Calculated properties

## Y$_{4}$Ga$_{2}$O$_{9}$ [P2$_{1}$/c, No. 14], O self-interstitial (O$_\text{i}$)
r2SCAN with HSE06 band edges results
(+/0) charge transition level above the VBM: 0.89 eV
donor ionization energy (+/0): 4.45 eV
(0/2−) charge transition level above the VBM: 2.43 eV
(0/2−) charge transition level below the CBM: 2.91 eV

## TiCo$_{2}$Al$_{3}$ [P4/mmm, No. 123]
r2SCAN meta-GGA results
Bader volume averaged over Ti sites: 13.0 Å3
Bader volume averaged over Co sites: 19.0 Å3
Bader volume averaged over Al sites: 8.8 Å3

## diamond-cubic Ge [Fd-3m], Ga on Ge's site next to Ga on Ge's site
HSE06 hybrid DFT results
(0/−) charge transition level below the CBM: 0.64 eV

## orthorhombic Bi$_{2}$GeO$_{5}$(100)/orthorhombic La$_{3}$TaO$_{7}$(100) heterojunction
r2SCAN+rVV10 with HSE06 band edges results
ΔE$_{v}$ (Bi$_{2}$GeO$_{5}$ relative to La$_{3}$TaO$_{7}$): 0.08 eV

## ZnTe [F-43m], K migration by the interstitial mechanism, zinc-blende, charge +1
r2SCAN meta-GGA results
remark: The lowest form's or the saddle's largest moves, in the smaller cell and then in HSE06, add up to over 0.8 Å, so HSE06's value is less sure
barrier to long-range migration in three dimensions: 1.11 eV

## trigonal Na3InCl6 [P-31c], (0001) surface, 6.2 Å film
GGA-PBEsol results
surface IP: 6.86 eV

## ordered inverse spinel Zn$_{2}$TiO$_{4}$, Ti self-interstitial (Ti$_\text{i}$), at the chemical potential limit most favorable to the defect
r2SCAN with HSE06 band edges results
remark: further charges may be stable
defect formation energy at the valence band maximum (q = +4): -8.70 eV
defect formation energy at the valence band maximum (q = +3): -5.72 eV

## Nb$_{4}$VNi$_{4}$P$_{4}$ [I4/m, No. 87]
r2SCAN meta-GGA results
plasma frequency ω$_{p}$: 2.46 eV
rms band velocity at the Fermi level: 2.57 ×10⁵ m/s
product of electrical resistivity ρ and carrier mean free path λ: 22.0 ×10⁻¹⁶ Ω m²
ħω_p,min: 2.38 eV
ħω_p (max): 2.60 eV
figure of merit ρλ along the optimal transport axis: 19.6 ×10⁻¹⁶ Ω m²

## Mo$_{3}$SeBr$_{7}$ [P3m1, No. 156]
r2SCAN+U+rVV10 results
distance to the convex hull: 11 meV/atom
crystal density: 4.98 g/cm^3

## TaNbFe$_{2}$ [Fm$\bar{3}$m, No. 225]
r2SCAN meta-GGA results
net magnetization: 0.51 μB per atom

## Li$_{2}$S$_{2}$O$_{7}$ [Pnma, No. 62]
r2SCAN meta-GGA results
nearest-neighbour S–O distance: 1.44 Å
nearest-neighbour Li–O distance: 1.95 Å

## CuPt [P4/mmm]
EAM (force field) results
average volume per atom: 12.8 A^3/atom

## KBiO2 [C2/c], (001) surface, ending in O over KBi, from the bulk band edges
HSE06 hybrid DFT results
surface IP: 4.84 eV

## Fr$_{2}$RbSiF$_{7}$ [Cmmm, No. 65]
r2SCAN meta-GGA results
average volume per atom: 19.1 A^3/atom

## HfNiSi$_{2}$ [Immm, No. 71]
r2SCAN meta-GGA results
spectral reflectance R(λ) at 450 nm: 45 %
spectral reflectance R(λ) at 550 nm: 52 %
spectral reflectance R(λ) at 633 nm: 48 %
spectral reflectance R(λ) at 650 nm: 48 %

## Li$_{4}$CaB$_{10}$O$_{16}$(OH)$_{4}$ [Pnc2, No. 30], Si dopant on a B site (SiB), Wyckoff position 2b at (0.5, 0, 0.97)
r2SCAN with HSE06 band edges results
number of unpaired electrons in the +1 charge state: 0.00
number of unpaired electrons in the 0 charge state: 1

## La$_{3}$Zn$_{11}$ [Immm, No. 71]
r2SCAN meta-GGA results
lightness (L*): 84
color coordinate a*: 0.00
CIELAB b*: 0.00
C* value in CIELAB color space: 0.00

## RbTlPbF$_{6}$ [P312, No. 149]
r2SCAN shifted to the HSE06 gap results
energy at which direct absorption first reaches 1 per micrometre: 4.67 eV
calculated excess of the optical onset over the energy gap: 0.02 eV
energy at which direct absorption first reaches 10 per micrometre: 4.67 eV
α$_{direct}$ at λ = 589 nm: 0.00 per μm
ideal solar cell efficiency for a 0.5 μm thick absorber with direct absorption only: 0.0 %

## CsH$_{2}$I [Pmmn, No. 59], +0.8% biaxial strain parallel to (001)
GW (G₀W₀@LDA) results
calculated energy band gap: 6.52 eV

## Mn(SO$_{4}$)$_{2}$ [C2/m, No. 12], T/K = 300
r2SCAN+U+rVV10 results
isochoric volumetric heat capacity: 2.10 MJ/(m³ K)

## orthorhombic BaTiO$_{3}$, n-type conduction
r2SCAN + spin-orbit coupling results
maximum PF/τ at 300 K: 17 ×10¹⁰ W/(m K² s)
maximum PF/τ at 600 K: 47 ×10¹⁰ W/(m K² s)
maximum PF/τ at 900 K: 76 ×10¹⁰ W/(m K² s)

## LaFe$_{2}$C$_{2}$ [Fddd, No. 70]
r2SCAN meta-GGA results
interband part of Im ε(ω) at a photon energy of 3 eV: 12
interband part of Im ε(ω) at a photon energy of 5 eV: 9.3

## KLi$_{2}$As [Pmmn, No. 59]
rVV10 results
average volume per atom: 23.4 A^3/atom

## Na$_{3}$Tm$_{2}$InSe$_{6}$ [C2/m, No. 12], In vacancy (VIn)
HSE06 hybrid DFT results
remark: 4f levels left out
(−/3−) charge transition level above the VBM: 1.07 eV
(−/3−) charge transition level below the CBM: 1.14 eV